Computed values

Formula & Symmetry & Theory & Result \\
\hline
orthorhombic MgPdC & #59 & r2SCAN & unit-cell volume (Z = 4) 173.5 Å³; volume per atom 14.46 Å³ \\
orthorhombic CdHg2Se3 & #22 & r2SCAN & unit-cell volume 573.9 Å³; number of atoms in the cell 24 \\
orthorhombic Al2Ga2P2AsSb & #25 & r2SCAN & unit-cell volume 183.9 Å³; number of formula units Z 1; volume per atom 22.98 Å³ \\
monoclinic Pd4Ag2Au & #5 & PET-OMAD-S (machine-learned potential) & unit-cell volume (28 atoms) 431.7 Å³; volume per atom 15.42 Å³ \\
monoclinic Al2PAs & #6 & GFN1-xTB (tight binding) & unit-cell volume 257.5 Å³; number of formula units Z 3 \\
Pb4P & I4/mmm & PBE & unit-cell volume 289.8 Å³; number of formula units Z 2; volume per atom 28.98 Å³ \\
tetragonal Ti6FeIr & #139 & r2SCAN & unit-cell volume 250.6 Å³; number of formula units Z 2 \\
SnCSi2O8 & C2 & r2SCAN & unit-cell volume (24 atoms) 287.6 Å³ \\
orthorhombic Ta2FeB2 & #71 & r2SCAN & unit-cell volume (Z = 2) 111.8 Å³; volume per atom 11.18 Å³ \\
monoclinic Ba2EuUO6 & #14 & r2SCAN & unit-cell volume 339.8 Å³; number of formula units Z 2; volume per atom 16.99 Å³ \\
monoclinic MgZnTe2 & #8 & PBE+D3 & unit-cell volume 498.8 Å³; number of formula units Z 4 \\
Ba2Cu5O6Br2 & Imm2 & r2SCAN+rVV10 & unit-cell volume 583.2 Å³; number of formula units Z 2; volume per atom 19.44 Å³ \\